Computed values

CoO5PuSr [C2/c] by r²SCAN+U -> Co 3d PDOS per atom integrated over occupied states 7.1, occupied Co 3d band center relative to the valence band maximum -2.80 eV, Pu 6d PDOS per atom integrated over occupied states 1.6, occupied Pu 6d band center relative to the valence band maximum -3.88 eV, Pu 5f PDOS per atom integrated over occupied states 4.7, occupied Pu 5f band center relative to the valence band maximum -2.08 eV
Ge2NiY3 [Pnma] by PBEsol -> rigidity modulus 47 GPa, E-modulus 119 GPa
Br2HgN2 [C2/m] by r²SCAN+rVV10 -> hull distance 10 meV per atom, cohesive energy of the solid 2.99 eV atom⁻¹, crystallographic density D_x 4.69 g/cm³, ΔE_f with SOC -0.331 eV atom⁻¹
CuGa2LaZn [I-4m2] by r2SCAN -> K_0 86 GPa
Si2Ta2W [P4/mbm] by HSE06 -> calculated band gap 0.00 eV
DyPdIn [P-62m] by r2SCAN -> superconducting transition temperature for μ* = 0.10 without 4f moments 5.5 K, superconducting transition temperature for μ* = 0.16 without 4f moments 3.3 K
MgNi2Zr, slab cut parallel to the (010) plane, roughly 10 angstroms thick, using the ordered phase's crystallographic axes, outermost magnesium atoms replaced by zinc by HSE06 -> density of states N(E) averaged over approximately E_F ± 0.2 eV 0.564 states/eV per atom
zeolite Li-ABW (LiAlSiO4·H2O), electron transport by r²SCAN + SOC -> S (600 K, doping 1e+18 cm⁻³) -498 uV/K, S (600 K, doping 1e+19 cm⁻³) -302 uV/K, S (600 K, doping 1e+20 cm⁻³) -127 uV/K